Calculated properties

Q: What does HSE06 give for Au4S3Se3Zr2 (Cm) (remark: doubtful)?
A: The mean electron mass is 0.94 electron masses.

Q: What does r2SCAN give for In5Te (Cmmm)?
A: The reflectance (450 nm) is 77 %, the reflectance (550 nm) is 78 %, the reflectance (633 nm) is 77 % and the reflectance (650 nm) is 77 %.

Task: estimate the r2SCAN result for Ag4Ba3CaF4Se2Te2 (I4mm).
Answer: energy of formation -2.20 eV per atom

Q: What does r²SCAN+rVV10 with HSE06 band edges give for the F-43m GaSb(100)/P-4m2 InGaSb2(001) [zincblende (100)] heterointerface, fit 4 (remark: not checked against measurements)?
A: The valence offset (film less substrate) is -0.09 eV and the conduction offset (film less substrate) is 0.41 eV.